Calculations on Sr2ScHfO6 (space group C2/m) with r2SCAN meta-GGA yield a ⟨q_Bader⟩(Sr) of 1.63 e, a ⟨q_Bader⟩(Sc) of 2.10 e, a ⟨q_Bader⟩(Hf) of 2.66 e and a ⟨q_Bader⟩(O) of -1.34 e.

Calculations on monoclinic MgCl2·12H2O (space group P2_1/c) with r²SCAN+rVV10 yield a ⟨q_Bader⟩(Mg) of 1.79 e, a ⟨q_Bader⟩(O) of -1.27 e, a ⟨q_Bader⟩(H) of 0.62 e and a ⟨q_Bader⟩(Cl) of -0.75 e.

With r²SCAN+rVV10, we obtain for tetragonal KLiSe2 (space group I-42d) a ⟨q_Bader⟩(K) of 0.83 e, a ⟨q_Bader⟩(Li) of 0.87 e and a ⟨q_Bader⟩(Se) of -0.85 e.

With r2SCAN meta-GGA, we obtain for tetragonal Sr5Si3H (space group I4/mcm) a ⟨q_Bader⟩(Sr) of 1.32 e, a ⟨q_Bader⟩(Si) of -1.93 e and a ⟨q_Bader⟩(H) of -0.81 e.

With r²SCAN+rVV10, we obtain for monoclinic Tl2PbCeSe4 (space group P2/m) a ⟨q_Bader⟩(Tl) of 0.56 e, a ⟨q_Bader⟩(Pb) of 0.94 e, a ⟨q_Bader⟩(Ce) of 1.82 e and a ⟨q_Bader⟩(Se) of -0.97 e.

Calculations on LaCe3Pr2N6 (space group C2/m) with r2SCAN meta-GGA yield a ⟨q_Bader⟩(La) of 1.69 e, a ⟨q_Bader⟩(Ce) of 1.85 e, a ⟨q_Bader⟩(Pr) of 1.73 e and a ⟨q_Bader⟩(N) of -1.78 e.

Calculations on LaHBrCl (space group R3m) with r²SCAN+rVV10 yield a ⟨q_Bader⟩(La) of 1.97 e, a ⟨q_Bader⟩(H) of -0.60 e, a ⟨q_Bader⟩(Br) of -0.66 e and a ⟨q_Bader⟩(Cl) of -0.71 e.

With r²SCAN+rVV10, we obtain for monoclinic C16H13FN2O6 (space group P2_1) a ⟨q_Bader⟩(C) of 0.53 e, a ⟨q_Bader⟩(H) of 0.13 e, a ⟨q_Bader⟩(O) of -1.15 e, a ⟨q_Bader⟩(N) of -1.31 e and a ⟨q_Bader⟩(F) of -0.68 e.

With r2SCAN meta-GGA, we obtain for tetragonal Ti5CoSb2 (space group I4/mcm) a ⟨q_Bader⟩(Ti) of 1.06 e, a ⟨q_Bader⟩(Co) of -1.79 e and a ⟨q_Bader⟩(Sb) of -1.75 e.

Calculations on Ag3Ga(PO4)2 (space group C2/m) with r2SCAN meta-GGA yield a ⟨q_Bader⟩(Ag) of 0.70 e, a ⟨q_Bader⟩(Ga) of 2.14 e, a ⟨q_Bader⟩(P) of 3.87 e and a ⟨q_Bader⟩(O) of -1.50 e.

Calculations on Ti2Te3 (space group R-3c) with r²SCAN+rVV10 yield a ⟨q_Bader⟩(Ti) of 1.39 e and a ⟨q_Bader⟩(Te) of -0.92 e.

With r²SCAN+rVV10, we obtain for Na3GeTe3 (space group P21/c) a ⟨q_Bader⟩(Na) of 0.85 e, a ⟨q_Bader⟩(Ge) of 0.36 e and a ⟨q_Bader⟩(Te) of -0.97 e.

Calculations on Y2TiIr4Ga3 (space group P-4m2) with r2SCAN meta-GGA yield a ⟨q_Bader⟩(Y) of 1.84 e, a ⟨q_Bader⟩(Ti) of 1.44 e, a ⟨q_Bader⟩(Ir) of -1.51 e and a ⟨q_Bader⟩(Ga) of 0.31 e.

With r²SCAN+rVV10, we obtain for rhombohedral TbH2Br (space group R-3m) a ⟨q_Bader⟩(Tb) of 1.90 e, a ⟨q_Bader⟩(H) of -0.63 e and a ⟨q_Bader⟩(Br) of -0.65 e.

Calculations on tetragonal Ba4HfTi3O12 (space group I4mm) with r2SCAN meta-GGA yield a ⟨q_Bader⟩(Ba) of 1.58 e, a ⟨q_Bader⟩(Hf) of 2.65 e, a ⟨q_Bader⟩(Ti) of 2.31 e and a ⟨q_Bader⟩(O) of -1.32 e.

With r2SCAN meta-GGA, we obtain for orthorhombic lanthanum monogermanide (space group Pnma) a ⟨q_Bader⟩(La) of 1.25 e and a ⟨q_Bader⟩(Ge) of -1.25 e.